Calculated properties

Ca$_{2}$Zn$_{3}$Ge in Pmc2$_{1}$ by DFT-PBEsol → volume of the conventional unit cell (12 atoms) 238.8 Å³
cubic BaZrO$_{3}$ by DFT-PBE → volume of the conventional unit cell (Z = 1) 75.75 Å³
KInH$_{2}$F$_{4}$ in I422 by PET-MAD-S 1.6 (machine-learned potential) → volume of the conventional unit cell 229.8 Å³, number of formula units Z 2, volume per atom 14.36 Å³
ErBiCl$_{6}$ in C2 by HSE06+D3 → volume of the conventional unit cell 470.7 Å³, number of atoms in the cell 16